First-principles data

Within r2SCAN+rVV10, In2Te2S (Imm2, orthorhombic) is found to have an occupied Te 5p band centre relative to the VBM of -2.12 eV, a number of electrons in occupied 3p states per S atom of 4.7 and an occupied S 3p band centre relative to the VBM of -1.84 eV.
Within r2SCAN+rVV10, Ga3Cs5Se7 (C2/m, monoclinic) is found to have an occupied Se 4p band centre relative to the VBM of -1.44 eV.
Within r2SCAN+rVV10, Bi2RbBr7 (P-1, triclinic) is found to have an occupied Br 4p band centre relative to the VBM of -1.44 eV.
Within r2SCAN+rVV10, SrAg2SnSe2S2 (C2) is found to have an occupied Se 4p band centre relative to the VBM of -3.68 eV, a number of electrons in occupied 3p states per S atom of 4.9 and an occupied S 3p band centre relative to the VBM of -3.83 eV.
ZrAgKSe3 (Cmcm, orthorhombic) was studied in r2SCAN+rVV10, where its occupied Se 4p band centre relative to the VBM equals -2.88 eV.
Chevrel-phase Mo6ThS8 was studied in r2SCAN, where its occupied S 3p band centre relative to the VBM equals -4.11 eV.
Within r2SCAN+rVV10, UBa2SbSe6 (P21/c, monoclinic) is found to have an occupied Sb 5s band centre relative to the VBM of -8.55 eV, a number of electrons in occupied 5p states per Sb atom of 2.4, a number of electrons in occupied 4p states per Se atom of 4.7 and an occupied Se 4p band centre relative to the VBM of -2.11 eV.
CH6Cl3PZn (P1, triclinic) was studied in r2SCAN+rVV10, where its occupied H 1s band centre relative to the VBM equals -5.13 eV, its number of electrons in occupied 3p states per Cl atom equals 5.7 and its occupied Cl 3p band centre relative to the VBM equals -1.33 eV.
AgAsS2 (C2/c, monoclinic) was studied in r2SCAN, where its occupied S 3p band centre relative to the VBM equals -3.03 eV.
CoHgTlCl5 (C2/c, monoclinic) was studied in r2SCAN+U+rVV10, where its occupied Co 3d band centre relative to the VBM equals -3.05 eV, its number of electrons in occupied 3p states per Cl atom equals 5.6 and its occupied Cl 3p band centre relative to the VBM equals -2.11 eV.
Within r2SCAN, berthierite (FeSb2S4) (Pnma, orthorhombic) is found to have an occupied S 3p band centre relative to the VBM of -3.41 eV.
SnIn2ZnCl6 (P1, triclinic) was studied in r2SCAN+rVV10, where its occupied Sn 5s band centre relative to the VBM equals -5.15 eV, its number of electrons in occupied 5p states per Sn atom equals 1.5, its number of electrons in occupied 3p states per Cl atom equals 5.5 and its occupied Cl 3p band centre relative to the VBM equals -2.92 eV.